DFT results

tetragonal sodium zinc phosphide NaZnP (space group P4/nmm, no. 129) (at a temperature of 300 K) was studied in DFT (r2SCAN), where its median free path of the heat carriers equals 18 nm, its median speed of heat-carrying phonons equals 2.5 km s⁻¹ and its median relaxation time τ of the heat carriers equals 6.3 ps.

Within DFT (r2SCAN), hexagonal calcium gallium phosphide CaGa₂P₂ (space group P6₃/mmc, no. 194) (at a temperature of 600 K) is found to have a median free path of the heat carriers of 21 nm, a median speed of heat-carrying phonons of 3.0 km s⁻¹ and a median relaxation time τ of the heat carriers of 7.2 ps.

AgGaTe2 (space group I-42d) (at 300 K) was studied in r2SCAN+rVV10, where its median free path of the heat carriers equals 43 nm, its median speed of heat-carrying phonons equals 1.5 km s⁻¹ and its median relaxation time τ of the heat carriers equals 23 ps.

triclinic ordered CaZr₀.₅Ti₀.₅SiO₅ (space group P1̄, no. 2) (at a temperature of 600 K) was studied in DFT (r2SCAN), where its median free path of the heat carriers equals 2.0 nm, its median speed of heat-carrying phonons equals 3.5 km s⁻¹ and its median relaxation time τ of the heat carriers equals 0.67 ps.